Simulation summary

Task: estimate the r2SCAN+D3(BJ) result for C₂H₇N₃O₂ (P1̄, triclinic).
Answer: volume of the conventional unit cell (Z = 2) 214.1 Å³

Task: estimate the DFT (r2SCAN) result for Ca₂Ni₃Ge₂Si₂ (Cmcm, orthorhombic).
Answer: volume of the unit cell (36 atoms) 595.8 Å³

Task: estimate the hybrid DFT (HSE06) result for TaNb5 (F-43m).
Answer: unit cell volume (24 atoms) 442.5 Å³ and volume per atom 18.44 Å³

Task: estimate the DFT (PBEsol) result for ScGa₂AlN₄ (P4̄2m, tetragonal).
Answer: volume of the conventional unit cell 94.63 Å³ and number of atoms in the cell 8

Q: What does DFT (r2SCAN) give for LiAg₂SbSeS₃ (Pmn2₁, orthorhombic)?
A: The volume of the unit cell is 388.5 Å³ and the number of formula units Z is 2.

Q: What does PET-OMAD-S (machine-learned potential) give for MgPtZnIn (F4̄3m, cubic)?
A: The unit cell volume (16 atoms) is 269.3 Å³.

Q: What does DFT (r2SCAN) give for ScTiCu (P4/nmm, tetragonal)?
A: The unit cell volume is 104.5 Å³ and the number of atoms in the cell is 6.

Task: estimate the DFT (PBEsol) result for YAlO₃ (R3̄c, rhombohedral).
Answer: unit cell volume (hexagonal axes) 301.4 Å³ and number of formula units Z 6

Task: estimate the DFT (PBEsol) result for PbZnTe2 (R-3m).
Answer: volume of the unit cell (hexagonal axes, 12 atoms) 329.9 Å³ and volume per atom 27.49 Å³

Q: What does MACE-MPA-0 (machine-learned potential) give for Co2Al2Si (P-3m1)?
A: The unit cell volume (5 atoms) is 64.88 Å³.

Task: estimate the DFT (PBEsol) result for InGa5As6 (R3).
Answer: volume of the unit cell (hexagonal axes, 36 atoms) 847.4 Å³ and volume per atom 23.54 Å³

Task: estimate the PET-OMat-S (machine-learned potential) result for W₂RuIrO₈ (Cmm2, orthorhombic).
Answer: volume of the conventional unit cell (Z = 2) 275.9 Å³

Task: estimate the rev-vdW-DF2 result for BaPb2As2 (R-3m).
Answer: unit cell volume (hexagonal axes) 482.1 Å³ and number of formula units Z 3

Q: What does DFT (PBEsol) give for CaCdSn₂ (P4/mmm, tetragonal)?
A: The volume of the unit cell is 98.68 Å³ and the number of formula units Z is 1.

Task: estimate the DFT (PBEsol) result for Dy₂S₃ (Pnma, orthorhombic).
Answer: unit cell volume (Z = 4) 412.6 Å³

Task: estimate the r2SCAN+U result for WO₃ (I4₁md, tetragonal).
Answer: cell volume V (Z = 8) 547.5 Å³